Calculated properties

Within DFT (PBEsol), Pt2NiPd2 in Cm is found to have a unit cell volume of 140.0 Å³ and a number of formula units Z of 2. WMo2Ta in P4/mmm was studied in DFT-LDA, where its unit cell volume (4 atoms) equals 62.23 Å³. Within optB86b-vdW, CdZn2O3 in Imm2 is found to have a unit cell volume (Z = 2) of 160.9 Å³. Within MS0, Al2Ga3N3O3 in Pmm2 is found to have a unit-cell volume of 131.0 Å³ and a number of formula units Z of 1. Within r2SCAN meta-GGA, Nb2MoCo in P4/mmm is found to have a volume of the conventional unit cell of 62.80 Å³, a number of atoms in the cell of 4 and a volume per atom of 15.70 Å³. YTi2Pd9 in P4/mmm was studied in r2SCAN meta-GGA, where its volume of the unit cell (Z = 1) equals 186.4 Å³ and its volume per atom equals 15.53 Å³. selenium oxydifluoride in Ama2 was studied in r2SCAN meta-GGA, where its unit cell volume equals 270.7 Å³ and its number of formula units Z equals 4. Within r2SCAN meta-GGA, Li3Y3W2O12 in Ia-3d is found to have a volume of the conventional unit cell (160 atoms) of 1811 Å³. Within HSE06 hybrid DFT, α-zinc aluminum sulfide is found to have a unit cell volume (56 atoms) of 1006 Å³ and a volume per atom of 17.97 Å³. RbNaLi2Te2 in P4mm was studied in PET-OMat-S (machine-learned potential), where its cell volume V equals 186.2 Å³ and its number of atoms in the cell equals 6. MnRu4Pb3 in I4/mmm was studied in MACE-MPA-0 (machine-learned potential), where its volume of the conventional unit cell equals 275.9 Å³ and its number of formula units Z equals 2. Within PET-OMat-S (machine-learned potential), Nb7Ru in I4/mmm is found to have a unit cell volume of 282.5 Å³ and a number of atoms in the cell of 16. Within DFT (PBEsol), Li3CaGaTe4 in P-43m is found to have a conventional cell volume of 263.2 Å³, a number of atoms in the cell of 9 and a volume per atom of 29.24 Å³. Within r2SCAN meta-GGA, Al3CoNi in P3m1 is found to have a volume of the conventional unit cell of 67.17 Å³, a number of atoms in the cell of 5 and a volume per atom of 13.43 Å³. Within r2SCAN+U, CsFeF5 in P4/m is found to have a unit cell volume (7 atoms) of 125.6 Å³ and a volume per atom of 17.95 Å³. PbBiTh4N4 in Cmmm was studied in r2SCAN+rVV10, where its volume of the unit cell (Z = 2) equals 466.2 Å³ and its volume per atom equals 23.31 Å³. Within revPBE, ScGaN2 in P3m1 is found to have a volume of the unit cell (4 atoms) of 54.04 Å³ and a volume per atom of 13.51 Å³. Ti12Sn3SiO32 in C2 was studied in r2SCANh, where its unit cell volume equals 985.0 Å³, its number of formula units Z equals 2 and its volume per atom equals 10.26 Å³. La2ScAlO6 in P21/c was studied in r2SCAN meta-GGA, where its volume of the unit cell equals 241.8 Å³ and its number of atoms in the cell equals 20. Within DFT (PBEsol), Sc2Hg4Zn in P4/mmm is found to have a unit cell volume (7 atoms) of 145.7 Å³. LuCuSeS in P3m1 was studied in r2SCAN meta-GGA, where its volume of the unit cell (4 atoms) equals 82.28 Å³ and its volume per atom equals 20.57 Å³. Within r2SCAN meta-GGA, VRu2Si in Fm-3m (remark: not the ground state) is found to have a volume of the unit cell of 206.0 Å³ and a number of atoms in the cell of 16. Within DFT (PBE), wurtzite InSb in P63mc is found to have a unit cell volume (Z = 2) of 146.0 Å³. Within r2SCAN+rVV10, Sn2OS3 in P2/m is found to have a unit cell volume (72 atoms) of 1457 Å³. LaTiSb2 in P4/nmm was studied in PET-MAD-S 1.6 (machine-learned potential), where its cell volume V equals 215.2 Å³, its number of atoms in the cell equals 8 and its volume per atom equals 26.90 Å³. Within r2SCAN meta-GGA, Mg4Cu in C2/m is found to have a conventional cell volume of 402.8 Å³, a number of formula units Z of 4 and a volume per atom of 20.14 Å³. Within r2SCAN+rVV10, Ag2MgO2 in P-1 is found to have a volume of the conventional unit cell (Z = 16) of 1096 Å³ and a volume per atom of 13.70 Å³. Within r2SCAN meta-GGA, rhenium monosilicide in P213 is found to have a volume of the unit cell of 108.4 Å³ and a number of atoms in the cell of 8. Within r2SCAN meta-GGA, U2O2Te in I4/mmm is found to have a conventional cell volume of 205.0 Å³ and a number of formula units Z of 2. SrCdAsBr in Pmm2 was studied in PET-MAD-S 1.6 (machine-learned potential), where its unit cell volume (4 atoms) equals 125.2 Å³. MgTa2O6 in P321 was studied in HSE06 hybrid DFT, where its volume of the unit cell equals 311.0 Å³ and its number of formula units Z equals 3. Within DFT-LDA, ReRu9 in P-6m2 is found to have a cell volume (Z = 1) of 131.3 Å³.